Simulation summary

HfTi2Ir3 [P4/mmm] by r2SCAN => DOS(E_F) (with SOC) 0.69 per eV per atom, cohesion energy calculated with SO coupling 6.69 eV per atom
tetragonal UFe2P2 [#139] by r2SCAN => DOS(E_F) (with SOC) 0.72 per eV per atom
orthorhombic La2Ir3In5 [#36] by r2SCAN => DOS(E_F) (with SOC) 0.53 per eV per atom
orthorhombic Ti6TaRh5 [#71] by r2SCAN => DOS(E_F) (with SOC) 0.68 per eV per atom, cohesion energy calculated with SO coupling 5.84 eV per atom
orthorhombic Ti3Pt3Zn2 [#71] by r2SCAN => DOS(E_F) (with SOC) 0.40 per eV per atom, cohesion energy calculated with SO coupling 4.82 eV per atom
orthorhombic Mg2AuZn3 [#69] by r2SCAN => DOS(E_F) (with SOC) 0.24 per eV per atom
SnGeTeSe [R3m] by r2SCAN+rVV10 => DOS(E_F) (with SOC) 0.08 per eV per atom
Y2MnIr3 [P63/mmc] by r2SCAN => DOS(E_F) (with SOC) 0.66 per eV per atom, cohesion energy calculated with SO coupling 5.90 eV per atom
UMn4Al8 [I4/mmm] by r2SCAN => DOS(E_F) (with SOC) 0.47 per eV per atom
rhombohedral SrCa2Ag2Sn2 [#166] by r2SCAN => DOS(E_F) (with SOC) 0.14 per eV per atom
tetragonal Sr4Au3Bi [#139] by r2SCAN => DOS(E_F) (with SOC) 0.45 per eV per atom
tetragonal Cu2MgSbSe4 [#121] by r2SCAN+rVV10 => DOS(E_F) (with SOC) 0.45 per eV per atom
orthorhombic Pd2Au2In3 [#65] by r2SCAN => DOS(E_F) (with SOC) 0.33 per eV per atom
CePt3Be2 [P6/mmm] by r2SCAN => DOS(E_F) (with SOC) 0.44 per eV per atom
cubic CaYIr4 [#216] by r2SCAN => DOS(E_F) (with SOC) 0.91 per eV per atom, cohesion energy calculated with SO coupling 6.01 eV per atom
Na2TlNpBr8 [P2/m] by r2SCAN+rVV10 => DOS(E_F) (with SOC) 0.10 per eV per atom